First-principles data

barium lanthanum selenide (BaLa2Se4) [Cmcm, #63], for T = 600 K by r²SCAN+rVV10 -> cubic forces at classical thermal displacements percent of harmonic 29, four phonon percent of heat carrying phonons scattering 30, tunnelling percent of conductivity 30
calcium magnesium zinc oxide (CaMg6ZnO8) [P4/mmm, #123], for T = 300 K by r2SCAN meta-GGA -> cubic forces at classical thermal displacements percent of harmonic 13, four phonon percent of heat carrying phonons scattering 9
orthorhombic Mn2Ca3O7 [Cmc21, #36], for T = 300 K by r²SCAN+U -> cubic forces at classical thermal displacements percent of harmonic 14, four phonon percent of heat carrying phonons scattering 10, tunnelling percent of conductivity 16
thallium hafnium selenide (Tl2HfSe3) [P21/m, #11], for T = 300 K by r²SCAN+rVV10 -> cubic forces at classical thermal displacements percent of harmonic 22, four phonon percent of heat carrying phonons scattering 13, tunnelling percent of conductivity 16
NaZnSiO4H [P212121, #19], for T = 300 K by r2SCAN meta-GGA -> cubic forces at classical thermal displacements percent of harmonic 17, four phonon percent of heat carrying phonons scattering 12, tunnelling percent of conductivity 22
ZrLi2TeO6 [R3, #146], for T = 600 K by r2SCAN meta-GGA -> cubic forces at classical thermal displacements percent of harmonic 20, four phonon percent of heat carrying phonons scattering 15, tunnelling percent of conductivity 20
rubidium lanthanum oxide (RbLaO2) [R-3m, #166], for T = 300 K by r2SCAN meta-GGA -> cubic forces at classical thermal displacements percent of harmonic 19, four phonon percent of heat carrying phonons scattering 14, tunnelling percent of conductivity 4
stannite SnBeCu2S4, for T = 600 K by r2SCAN meta-GGA -> cubic forces at classical thermal displacements percent of harmonic 28, four phonon percent of heat carrying phonons scattering 20, tunnelling percent of conductivity 6
Ca2B2O5 [P212121, #19], for T = 600 K by r2SCAN meta-GGA -> cubic forces at classical thermal displacements percent of harmonic 19, four phonon percent of heat carrying phonons scattering 22, tunnelling percent of conductivity 37
SrVO5P [C2/c, #15], for T = 600 K by r²SCAN+U -> cubic forces at classical thermal displacements percent of harmonic 21, four phonon percent of heat carrying phonons scattering 12, tunnelling percent of conductivity 24
yttrium iron ruthenium oxide (Y2FeRuO7) [Imma, #74], for T = 300 K by r²SCAN+U -> cubic forces at classical thermal displacements percent of harmonic 15, four phonon percent of heat carrying phonons scattering 15, tunnelling percent of conductivity 21
BaBe2B2O6 [Fddd, #70], for T = 300 K by r2SCAN meta-GGA -> cubic forces at classical thermal displacements percent of harmonic 13, four phonon percent of heat carrying phonons scattering 15, tunnelling percent of conductivity 13
pyroxene-type FeGeO3, for T = 600 K by r²SCAN+U -> cubic forces at classical thermal displacements percent of harmonic 22, four phonon percent of heat carrying phonons scattering 9, tunnelling percent of conductivity 17
strontium gallium nitride (Sr3GaN3) [P63/m, #176], for T = 600 K by r2SCAN meta-GGA -> cubic forces at classical thermal displacements percent of harmonic 26, four phonon percent of heat carrying phonons scattering 9, tunnelling percent of conductivity 12
potassium phosphide (K3P11) [Pbcn, #60], for T = 300 K by r²SCAN+rVV10 -> cubic forces at classical thermal displacements percent of harmonic 17, four phonon percent of heat carrying phonons scattering 14, tunnelling percent of conductivity 22
post-perovskite MgGeO3 [Cmcm, #63], for T = 300 K by r2SCAN meta-GGA -> cubic forces at classical thermal displacements percent of harmonic 12, four phonon percent of heat carrying phonons scattering 23, tunnelling percent of conductivity 12